Task: estimate the rev-vdW-DF2 result for Cd2Sn4Se5S in Cmmm.
Answer: unit cell volume (24 atoms) 618.1 Å³ and volume per atom 25.75 Å³

Task: estimate the PBE+D3(BJ) result for CrMoO6 in Pm.
Answer: conventional cell volume 118.4 Å³ and number of formula units Z 1

Task: estimate the HSE06 hybrid DFT result for Al2C3N6 in R-3c.
Answer: unit-cell volume (hexagonal axes) 705.5 Å³ and number of formula units Z 6

Q: What does DFT (PBEsol) give for AgAuO2 in R-3m?
A: The unit cell volume (hexagonal axes) is 179.6 Å³ and the number of atoms in the cell is 12.

Q: What does PBE+U give for ZnFe3Rb2F12 in C2/m?
A: The cell volume V (36 atoms) is 587.9 Å³.

Task: estimate the r2SCAN meta-GGA result for Sc8P4SeS3 in Fmm2.
Answer: cell volume V 1192 Å³, number of formula units Z 4 and volume per atom 18.62 Å³

Q: What does r2SCAN meta-GGA give for Hg2SiTe4 in I-42m?
A: The conventional cell volume is 486.0 Å³ and the number of formula units Z is 2.

Q: What does r2SCAN meta-GGA give for AlScYN3 in C2/m?
A: The volume of the unit cell is 276.0 Å³ and the number of atoms in the cell is 24.